Calculated properties

At the DFT-r2SCAN level, recoil-free γ-ray resonance absorption by tin-119 in HfPd$_{4}$Zn$_{2}$Sn (P4/mmm, no. 123) shows a Sn isomer shift relative to CaSnO$_{3}$ or SnO$_{2}$ of 1.44 mm/s, a nuclear quadrupole splitting of Sn of -0.23 mm/s, a V$_{zz}$(Sn) of 2.80 ×10²¹ V/m² and an EFG asymmetry parameter η at the Sn site of 0.00.
At the DFT-r2SCAN level, recoil-free γ-ray resonance absorption by tin-119 in LaRu$_{2}$SnP (P4/nmm, no. 129) shows a Sn isomer shift relative to CaSnO$_{3}$ or SnO$_{2}$ of 1.64 mm/s, a nuclear quadrupole splitting of Sn of 1.02 mm/s, a V$_{zz}$(Sn) of -12.3 ×10²¹ V/m² and an EFG asymmetry parameter η at the Sn site of 0.00.
According to DFT-r2SCAN, recoil-free γ-ray resonance absorption by tin-119 in BaSr$_{2}$Ga$_{2}$Sn$_{2}$ (Immm, no. 71) has a Sn isomer shift relative to CaSnO$_{3}$ or SnO$_{2}$ of 1.88 mm/s, a nuclear quadrupole splitting of Sn of 0.90 mm/s, a V$_{zz}$(Sn) of 9.38 ×10²¹ V/m² and an EFG asymmetry parameter η at the Sn site of 0.99.
According to DFT-r2SCAN, recoil-free γ-ray resonance absorption by tin-119 in La$_{2}$AgSn (P2$_{1}$/m, no. 11) has a Sn isomer shift relative to CaSnO$_{3}$ or SnO$_{2}$ of 1.88 mm/s, a nuclear quadrupole splitting of Sn of -0.26 mm/s, a V$_{zz}$(Sn) of 3.12 ×10²¹ V/m² and an EFG asymmetry parameter η at the Sn site of 0.15.